First-principles data

| Compound | Symmetry | Theory | Result |
|---|---|---|---|
| berndtite (tin(IV) sulfide) | P3̄m1, trigonal | PBE+D3(BJ) | unit cell volume (Z = 1) 67.28 Å³ |
| Ga₃AlSb₃As | R3m, rhombohedral | PBE | unit cell volume (hexagonal axes) 691.4 Å³; number of atoms in the cell 24 |
| LiScBr₄ | Cmmm, orthorhombic | PBE+D3(BJ) | conventional cell volume (Z = 2) 319.2 Å³; volume per atom 26.60 Å³ |
| Ru₅CoNi₂ | I4/mmm, tetragonal | PET-OMat-S (machine-learned potential) | unit cell volume 204.3 Å³; number of formula units Z 2 |
| AuZn₃ | Pmm2, orthorhombic | PET-OMAD-S (machine-learned potential) | cell volume V 58.31 Å³; number of formula units Z 1 |
| Ta₆WSi | Pm3̄, cubic | BEEF-vdW | volume of the conventional unit cell 139.8 Å³; number of formula units Z 1; volume per atom 17.48 Å³ |
| As4Se3 | R-3m | vdW-DF-cx | cell volume V (hexagonal axes) 487.8 Å³; number of formula units Z 3; volume per atom 23.23 Å³ |
| cubic spinel cadmium indate | - | optB86b-vdW | cell volume V (Z = 8) 789.0 Å³ |
| titanium monophosphide | Fm3̄m, cubic | TPSS | unit cell volume 123.2 Å³; number of atoms in the cell 8 |
| SrAu₂GaSn | P4/nmm, tetragonal | r2SCAN | cell volume 232.0 Å³; number of atoms in the cell 10; volume per atom 23.20 Å³ |
| L12 Ni₃Ge | Pm3̄m, cubic | revTPSS | unit cell volume (4 atoms) 43.25 Å³; volume per atom 10.81 Å³ |
| LaZn₅Ga₂ | Immm, orthorhombic | MACE-MPA-0 (machine-learned potential) | unit cell volume 294.3 Å³; number of atoms in the cell 16 |
| MgCdCu3Ga | P63mc | HSE12 | unit cell volume (Z = 2) 180.5 Å³ |
| Sn3GeO8 | C2/m | MACE-MPA-0+D3(BJ) (machine-learned potential) | unit cell volume 278.7 Å³; number of atoms in the cell 24; volume per atom 11.61 Å³ |
| Pb2BiF7 | I4 | r2SCAN | unit cell volume (100 atoms) 1528 Å³ |
| EuPb₂Bi₂ | P3̄m1, trigonal | r2SCAN+rVV10 | volume of the unit cell (Z = 1) 181.8 Å³ |
| BaTiW₂₉Al₄Ge₂B₃₂ | Cmmm, orthorhombic | r2SCAN | volume of the conventional unit cell (Z = 2) 1554 Å³ |
| Sr₂AsF | R3̄m, rhombohedral | PBEsol | conventional cell volume (hexagonal axes) 301.4 Å³; number of formula units Z 3 |
| TlZnF3 | Pm-3m | r2SCAN | unit cell volume (Z = 1) 70.12 Å³ |
| scandium chromite | Pnma, orthorhombic | HSE06 | volume of the conventional unit cell 198.0 Å³; number of atoms in the cell 20 |
| CuHgF₅ | C2/m, monoclinic | PBEsol | unit cell volume 191.4 Å³; number of formula units Z 2 |
| Zn₂PtGa | F4̄3m, cubic | LDA | unit-cell volume (16 atoms) 222.8 Å³; volume per atom 13.93 Å³ |
| Ag₂AlGaTe₄ | I4̄, tetragonal | r2SCAN | volume of the conventional unit cell (16 atoms) 490.6 Å³ |
| Bi₂PS | R3̄m, rhombohedral | r2SCAN | volume of the unit cell (hexagonal axes, 12 atoms) 300.1 Å³ |